Computed values

At the HSE06 level, Ce2HfTiN5 (Cmc21) shows a computed E_g (direct) of 0.62 eV.

At the r²SCAN level, TiV2Se4 (#43) shows an energy separation to the next valence band of the same spin of 0.01 eV.

According to r²SCAN, TiNi2B4 (#71) has a Ti 3d PDOS at E_F (states/eV/Ti atom) of 0.44, a Ni 3d PDOS at E_F (states/eV/Ni atom) of 0.71 and a B 2p PDOS at E_F (states/eV/B atom) of 0.17.

At the r²SCAN + SOC level, ScNbPt2Sn2 (#31) (remark: The undoped crystal's own electrons and holes change the coefficient by 10 μV/K or more up to 10¹⁸ per cm³ at 600 K and up to 10¹⁹ at 900 K, and the second set's often at heavier doping and lower temperature too. Those values, of which some even have their sign reversed, hang on the gap, and on giving electrons and holes the same relaxation time. HSE06 gives these bands a gap of 0.88 eV) shows an intrinsic conductivity per unit relaxation time (σ/τ) at T = 300 K of 3.8e-05 ×10¹⁸ per Ω m s, an intrinsic conductivity per unit relaxation time (σ/τ) at T = 600 K of 0.026 ×10¹⁸ per Ω m s and an intrinsic conductivity per unit relaxation time (σ/τ) at T = 900 K of 0.28 ×10¹⁸ per Ω m s.